Crystal; Space group; Theory; Result
Ag2CuAuSb2; P-4m2; vdW-DF-cx; "cell volume V 119.9 Å³; number of formula units Z 1"
Ba1 Cu2 P4; I4/mmm, #139; r2SCAN+SOC; "unit-cell volume 265.3 Å³; number of formula units Z 2"
O8 Pb6 Si1; P63mc, #186; DFT (r2SCAN); "cell volume V 601.2 Å³; number of atoms in the cell 30"
Cd6 La1 Y1; P4/mmm, #123; DFT (r2SCAN); cell volume V (8 atoms) 190.7 Å³